Computed values

| Compound | Space group | Method | Remark | Result |
|---|---|---|---|---|
| Mg₂AgGaSeS₃ | Cm | hybrid DFT (HSE06) | - | cell volume V (Z = 2) 367.8 Å³ |
| RbCrF₆ (rubidium chromium fluoride) | R3̄ | hybrid DFT (HSE06) | doubtful | unit-cell volume (hexagonal axes, Z = 3) 394.9 Å³ |
| ordered ZnTe₀.₂₅Se₀.₇₅ | P4̄3m | PBE+U | - | unit cell volume (8 atoms) 201.7 Å³ |
| NaBeSb (sodium beryllium antimonide) | P6₃/mmc | DFT (PBEsol) | - | cell volume (Z = 2) 136.1 Å³ |
| Lu₇Pt₂Sb₂ (lutetium platinum antimonide) | Imm2 | DFT (PBE) | - | unit-cell volume 567.2 Å³; number of formula units Z 2 |
| permingeatite (Cu₃SbSe₄) | - | B3LYP | - | unit cell volume (Z = 2) 388.5 Å³; volume per atom 24.28 Å³ |
| Al₂SbBi | R3m | DFT (PBE) | - | unit cell volume (hexagonal axes) 378.8 Å³; number of atoms in the cell 12 |
| Au2Se3 | C2/c | r2SCAN+rVV10 | - | volume of the unit cell (Z = 4) 491.0 Å³ |
| SrScRu₂Ge₂ (strontium scandium ruthenium germanide) | P4mm | AM05 | - | unit-cell volume 124.4 Å³; number of formula units Z 1 |
| Y2O2Se | P-3m1 | r2SCAN+rVV10 | - | volume of the unit cell (5 atoms) 85.85 Å³ |
| ordered Ca₀.₅Sr₀.₅Hg | Fm3̄m | PET-OMAD-S (machine-learned potential) | - | cell volume V 446.9 Å³; number of atoms in the cell 16 |
| CaGa₂ intermetallic | P6₃/mmc | DFT (PBE) | - | unit cell volume (6 atoms) 129.5 Å³ |
| Mg₃BiSb (magnesium bismuth antimonide) | P3m1 | DFT (r2SCAN) | - | conventional cell volume 135.1 Å³; number of atoms in the cell 5 |
| Ti₆O (titanium oxide) | P3̄1m | DFT (r2SCAN) | - | conventional cell volume 107.0 Å³; number of atoms in the cell 7 |
| CoPd3 | P4/nmm | SevenNet-0 (machine-learned potential) | - | conventional cell volume (Z = 2) 115.1 Å³; volume per atom 14.39 Å³ |
| VSeS | R3̄m | r2SCAN+D3(BJ) | doubtful: a missing or small moment may come from starting with too little spin, or none | unit-cell volume (hexagonal axes, Z = 6) 334.5 Å³ |
| PbSi₉ (lead silicide) | I4̄ | PET-OMat-S (machine-learned potential) | - | conventional cell volume (20 atoms) 439.0 Å³ |
| ordered WTaGe₁.₅Si₂.₅ | Pm | DFT (PBEsol) | - | unit cell volume 172.9 Å³; number of atoms in the cell 12; volume per atom 14.40 Å³ |
| InBY₄Sb₆ | Cm | MACE-MPA-0 (machine-learned potential) | - | cell volume V 794.4 Å³; number of formula units Z 2 |
| CaCd₂Sb₂ (calcium cadmium antimonide) | P3̄m1 | DFT (r2SCAN) | - | unit cell volume (Z = 1) 145.0 Å³; volume per atom 29.00 Å³ |
| Fr₂MnCl₆ (francium manganese chloride) | Fm3̄m | r2SCAN+U+rVV10 | - | unit cell volume 1084 Å³; number of formula units Z 4 |
| Co₂NiPt intermetallic | I4/mmm | PET-OMat-S (machine-learned potential) | - | volume of the unit cell 97.30 Å³; number of formula units Z 2 |
| Ba₂CdH₆ (barium cadmium hydride) | Fm3̄m | r2SCAN+D3(BJ) | - | unit cell volume (36 atoms) 534.4 Å³ |
| PBr5 | Pbcm | HSE06+D3 | - | unit-cell volume (Z = 4) 772.3 Å³ |